DFT results

Crystal, Space group, Method, Result
Ta4Os, I4/m, PBEsol, unit-cell volume (Z = 2) 167.7 Å³
Al₄₄ThLiSi₁₄, "P4/m, no. 83", r2SCAN, cell volume (60 atoms) 951.0 Å³
Co₇Sc₄Ge₆, "Im3̄m, no. 229", LDA, unit cell volume (34 atoms) 449.5 Å³
In₃AlGa₄Sb₈, "P3m1, no. 156", PBE, unit cell volume 519.1 Å³; number of atoms in the cell 16; volume per atom 32.45 Å³
LaAuCdAs2, P2/m, r²SCAN+rVV10, unit cell volume (10 atoms) 237.5 Å³; volume per atom 23.75 Å³
Mg2In, I4/mmm, rev-vdW-DF2, unit cell volume 138.1 Å³; number of formula units Z 2
MoNbSe₃Te, "P3m1, no. 156", rVV10, volume of the conventional unit cell (Z = 1) 139.9 Å³
Ta₃Sn₄HfS₈, "P6₃/mmc, no. 194", r²SCAN+rVV10, unit cell volume (32 atoms) 674.9 Å³
BiCrWO6, P42nm, r²SCAN+U, volume of the conventional unit cell 222.3 Å³; number of formula units Z 2
B2 MgAu, -, EAM (force field), volume of the conventional unit cell 38.17 Å³; number of formula units Z 1
LaSb2O4Cl, P4/mmm, PET-OMat-S+D3(BJ) (machine-learned potential), volume of the conventional unit cell (8 atoms) 132.0 Å³
MgLaBN, "P4/nmm, no. 129", PBE, unit cell volume (Z = 2) 126.9 Å³
B2 caesium chloride, -, PBE0, unit cell volume (2 atoms) 72.46 Å³
Sn₂Ga₄FeSc₂, "I4/mmm, no. 139", r2SCAN, unit-cell volume 339.8 Å³; number of atoms in the cell 18
HfZr3O8, Amm2, PBEsol, unit cell volume 264.5 Å³; number of formula units Z 2
In₂Ca₅Te₆, "R3̄m, no. 166", r2SCAN, cell volume (hexagonal axes) 1299 Å³; number of formula units Z 3